First-principles data

| Crystal | Symmetry | Case | Method | Remark | Result |
|---|---|---|---|---|---|
| trigonal CoCrCuF6 | P-31c | - | r2SCAN+U | - | mean Bader charge (Cu) 0.95 e; mean Bader charge (Co) 1.54 e; mean Bader charge (Cr) 2.00 e; mean Bader charge (F) -0.75 e |
| tetragonal Fe6NiPdPt4 | I4/mmm | - | r2SCAN | - | density 13.15 g/cm³; mean distance to the nearest neighbour 2.645 Å; lattice constant a 3.817 Å; lattice constant c 22.20 Å; mean distance from Pd to its 12 nearest neighbours 2.641 Å; mean distance from Ni to its 12 nearest neighbours 2.641 Å |
| tetragonal AgAl2AuLa | I-4m2 | - | r2SCAN | - | plasma frequency 5.25 eV; rms Fermi velocity 6.47 ×10⁵ m/s; resistivity times mean free path 12.5 ×10⁻¹⁶ Ω m²; lowest plasma frequency 5.07 eV; highest plasma frequency 5.59 eV; resistivity times mean free path along best axis 10.8 ×10⁻¹⁶ Ω m² |
| monoclinic Na2SSe3SiSr | Cm | - | r2SCAN | - | volume 24.6 Å³/atom |
| Ba2Ag7In | P-4m2 | - | r2SCAN | - | electrons per atom (filled shells, In 5p) 2.6; band centre from the Fermi level (filled shells, In 5p) -2.24 eV |
| orthorhombic BaCuF5 | Immm | - | r2SCAN | - | electrons per atom (filled shells, Ba 5p) 6.0; band centre from the valence band top (filled shells, Ba 5p) -10.16 eV; electrons per atom (filled shells, Cu 3d) 8.8; band centre from the valence band top (filled shells, Cu 3d) -3.35 eV; electrons per atom (filled shells, F 2p) 5.7; band centre from the valence band top (filled shells, F 2p) -3.29 eV |
| triclinic CuH8C10O4F6 | P-1 | - | r2SCAN+rVV10 | - | energy above hull 260 meV/atom; cohesive energy 4.80 eV/atom; density 2.13 g/cm³ |
| beta-germanium(IV) nitride | - | C-on-N substitution, 6h site at (0.33, 0.3, 0.25), in equilibrium with the host's decomposition products | r2SCAN with HSE06 band edges | - | formation energy with Fermi level in mid gap 2.48 eV |
| monoclinic BrIIn | C2 | - | r2SCAN+rVV10 | - | energy above hull 48 meV/atom; cohesive energy 2.57 eV/atom; density 4.47 g/cm³; formation energy with spin-orbit coupling -0.705 eV/atom |
| orthorhombic Ba3CuGa4 | Pmmn | - | r2SCAN | - | mean Bader charge (Ba) 1.16 e; mean Bader charge (Cu) -0.54 e; mean Bader charge (Ga) -0.73 e |
| rocksalt indium(III) phosphide | Fm-3m | - | rSCAN | - | density of states within about 0.4 eV of the Fermi level 0.456 states/eV per atom |
| orthorhombic Ga4Ir2ScZr | Amm2 | - | r2SCAN | - | interband ε2 (3 eV) 14; interband ε2 (5 eV) 10 |
| cubic LaNi4Y | F-43m | - | r2SCAN | metallic, and in good metals electrons carry most of the heat | bulk over shear modulus 2.91; longitudinal sound speed 4.57 km/s; transverse sound speed 2.22 km/s; mean sound speed 2.49 km/s; Debye temperature 297 K; minimum lattice thermal conductivity 0.80 W/(m K) |
| monoclinic AsSe2 | P21 | temperature: 600, carriers: holes, doping: 19 | r2SCAN | - | ratio of the best axis's peak power factor with holes at 600 K by AMSET to the worst axis's at that doping 1.3; peak figure of merit with holes at 600 K for an assumed lattice 0.45; holes' deformation potential 1.3 eV; electronic permittivity, as AMSET was given it 10.2 |
| monoclinic PrS6Sc3 | P21/m | - | r2SCAN | - | nearest neighbours (Sc–S) 2.51 Å; nearest neighbours (Pr–S) 2.89 Å |
| orthorhombic ordered Ba0.75Sr0.25Te | Cmmm | - | r2SCAN+rVV10 | - | electron effective mass 0.39 m_e |
| amorphous Ga2O3 | - | interstitial Ag, mean over sites | HSE06 | this method missed its lab check; a learned potential made the glass | vertical level above valence band (charge +2 to +1) 2.33 eV; vertical level below conduction band (charge +2 to +1) 1.42 eV |
| orthorhombic BiScTe3 | Fddd | - | r2SCAN+rVV10 | - | calculated band gap 0.71 eV |
| Sc6Ga2Al | Immm | - | r2SCAN | - | magnetic moment 0.00 μB/atom |
| orthorhombic Mg7N6Si | Ibam | temp. 600 K | r2SCAN | - | frequency below which heat is carried (50%) 92 cm-1; frequency below which heat is carried (90%) 294 cm-1 |
| tetragonal Cr4NbV3 | P4/mmm | - | r2SCAN | - | site moments (Nb) -0.34 μB; site moments (Cr) 1.78 μB |
| Ca8Au3Si12 | Cmmm | - | r2SCAN | - | formation energy -0.62 eV/atom |
| orthorhombic Co2Sb2TaY | Pmn21 | - | r2SCAN shifted to the HSE06 gap | - | calculated onset above band gap 0.15 eV; onset of direct absorption at 10 per μm 1.96 eV; direct absorption at 589 nm 22 per μm; efficiency of an ideal solar cell 0.5 μm thick by direct absorption 28.3 % |
| orthorhombic Be2CuGaHgTe5 | C2221 | - | r2SCAN+rVV10 | - | volume 26.5 Å³/atom |
| tetragonal As5AuBa8 | I-4 | - | r2SCAN+rVV10 | - | mean Bader charge (Ba) 1.26 e; mean Bader charge (Au) -0.97 e; mean Bader charge (As) -1.83 e |
| cubic MgNiRhSb | F-43m | - | r2SCAN | - | unscreened plasma energy of free electrons 5.71 eV; lowest plasmon 18.03 eV; sunlight absorbed by an opaque piece 46 %; daylight through a 10 nm film 31 %; mean interband ε2 from 800 to 2500 nm 7.6 |
| La2W2O9 | P-1 | - | r2SCAN | - | hole mass (at 15° from c) 1.8 m_e; hole mass (at 15° from the normal to the bc plane) 4.5 m_e; hole mass (at 3° from the normal to the ac plane) 26 m_e |
| monoclinic La2O6RhY | P21/c | - | r2SCAN+SOC | - | valence spin splitting 0.00 meV; valence spin splitting coefficient α 0.00 eV Å; conduction spin splitting 0.00 meV; conduction spin splitting coefficient α 0.00 eV Å |
| Ba2InNbO6 | Fm-3m | neutral O vacancy, O-rich | r2SCAN | - | formation energy 5.05 eV |
| bixbyite Lu2O3(110)/cubic Cu3TaSe4(110) heterojunction | - | - | r2SCAN+rVV10 with HSE06 band edges | - | valence offset (film less substrate) -1.76 eV; conduction offset (film less substrate) 1.57 eV |
| tetragonal GeMgNa2S4 | I-4 | - | r2SCAN | - | quadrupole coupling size (Ge) 11.0 MHz; highest NQR line (Ge) 1.83 MHz; field gradient Vzz (S) 14.6 ×10²¹ V/m²; field gradient's asymmetry (S) 0.12; quadrupole coupling size (S) 24.5 MHz; highest NQR line (S) 12.3 MHz |
| cubic AlGeMn6 | Pm-3 | - | r2SCAN | - | plasma frequency 2.14 eV; rms Fermi velocity 2.20 ×10⁵ m/s; resistivity times mean free path 25.5 ×10⁻¹⁶ Ω m² |